{"formula": "hexagonal AgCuGa₂O₄", "sg": "No. 187", "case": "calculated at 600 K", "xc": "r2SCAN", "lattice thermal conductivity within one 100 nm grain (a) [W/(m K)]": 6.6, "lattice thermal conductivity within one 100 nm grain (b) [W/(m K)]": 6.6, "lattice thermal conductivity within one 100 nm grain (c) [W/(m K)]": 7.7}
{"formula": "tetragonal EuIr₄In₂Ge₄", "sg": "No. 121", "case": "calculated at 600 K", "xc": "r2SCAN", "lattice thermal conductivity within one 100 nm grain (a) [W/(m K)]": 1.4, "lattice thermal conductivity within one 100 nm grain (b) [W/(m K)]": 1.4, "lattice thermal conductivity within one 100 nm grain (c) [W/(m K)]": 1.3}
{"formula": "triclinic La₆CrGe₂S₁₄", "sg": "No. 1", "case": "calculated at 600 K", "xc": "r2SCAN", "lattice thermal conductivity within one 100 nm grain (a) [W/(m K)]": 0.73, "lattice thermal conductivity within one 100 nm grain (b) [W/(m K)]": 0.68, "lattice thermal conductivity within one 100 nm grain (c) [W/(m K)]": 0.68}
{"formula": "SnTeSe4", "sg": "C2/m", "case": "at 600 K", "xc": "r2SCAN+rVV10", "lattice thermal conductivity within one 100 nm grain (a) [W/(m K)]": 0.44, "lattice thermal conductivity within one 100 nm grain (b) [W/(m K)]": 2.2, "lattice thermal conductivity within one 100 nm grain (c) [W/(m K)]": 2.0}
{"formula": "orthorhombic Ba₅In₄Te₄S₇", "sg": "No. 44", "case": "calculated at 600 K", "xc": "r2SCAN+rVV10", "lattice thermal conductivity within one 100 nm grain (a) [W/(m K)]": 0.99, "lattice thermal conductivity within one 100 nm grain (b) [W/(m K)]": 0.41, "lattice thermal conductivity within one 100 nm grain (c) [W/(m K)]": 0.48}
{"formula": "tetragonal Ca₃Ta₂O₈", "sg": "No. 88", "case": "calculated at 600 K", "xc": "r2SCAN", "lattice thermal conductivity within one 100 nm grain (a) [W/(m K)]": 1.4, "lattice thermal conductivity within one 100 nm grain (b) [W/(m K)]": 1.4, "lattice thermal conductivity within one 100 nm grain (c) [W/(m K)]": 1.5}
{"formula": "rhombohedral CoGeF₆", "sg": "No. 148", "case": "calculated at 600 K", "xc": "r2SCAN+U", "lattice thermal conductivity within one 100 nm grain (a) [W/(m K)]": 2.5, "lattice thermal conductivity within one 100 nm grain (b) [W/(m K)]": 2.5, "lattice thermal conductivity within one 100 nm grain (c) [W/(m K)]": 3.2}
{"formula": "Pt2CrSe6", "sg": "C2/m", "case": "at 600 K", "xc": "r2SCAN+rVV10", "remark": "metallic, and in good metals electrons carry most of the heat; the lattice part leaves out scattering by electrons, so may be too high", "lattice thermal conductivity within one 100 nm grain (a) [W/(m K)]": 0.62, "lattice thermal conductivity within one 100 nm grain (b) [W/(m K)]": 6.8, "lattice thermal conductivity within one 100 nm grain (c) [W/(m K)]": 2.0}